First-principles data

GeMg2Sr in Cmcm, no. 63 by r²SCAN => volume of the conventional unit cell (Z = 4) 409.0 Å³, volume per atom 25.56 Å³
MoNNb in P3m1, no. 156 by r²SCAN => volume of the conventional unit cell (3 atoms) 38.86 Å³
molybdenum monoarsenide (MoAs) in P-6m2, no. 187 by N12 => volume of the conventional unit cell 30.82 Å³, number of formula units Z 1
N5Nb2V in C2/m, no. 12 by r²SCAN => volume of the conventional unit cell 186.2 Å³, number of formula units Z 2
γ-molybdenum monocarbide by GGA-PBEsol => volume of the conventional unit cell 20.35 Å³, number of formula units Z 1, volume per atom 10.18 Å³
MgTiRh2 in Fm-3m by r²SCAN => volume of the conventional unit cell 231.7 Å³, number of atoms in the cell 16
LiNbRu2 in Fm-3m, no. 225 by r²SCAN => volume of the conventional unit cell 224.2 Å³, number of atoms in the cell 16
B2O6PdSi in I-42d, no. 122 by r2SCAN+rVV10 => volume of the conventional unit cell (Z = 8) 854.4 Å³, volume per atom 10.68 Å³